First-principles data

Crystal	Symmetry	Theory	Hyperbolic bandwidth [eV]	avg. Im ε_inter for λ from 800 to 2500 nm
Ir1 Pd5 Sc6	Cmmm	DFT (r2SCAN)	0.00	19
Cu1 Ga4 Rh1	I4_1/amd	DFT (r2SCAN)	0.00	36
Y3Ag4Ga4	Immm	DFT (r2SCAN)	0.00	35
ScZn11Al	C2/m	DFT (r2SCAN)	0.00	41
In2 La1 Mg2	I4/mmm	DFT (r2SCAN)	0.00	36
Sr3NiIn3Ge2	P-62m	DFT (r2SCAN)	0.00	25
Au6 La2 Sr1	P6/mmm	DFT (r2SCAN)	0.00	27
Sr2PtAu3Sn4	P-4m2	DFT (r2SCAN)	0.00	29